Calculated properties

Task: estimate the r2SCAN+rVV10 result for the 121Sb Mössbauer parameters of CdIn$_{4}$Sb$_{4}$S (R3m, rhombohedral).
Answer: mean isomer shift δ with respect to InSb 0.55 mm/s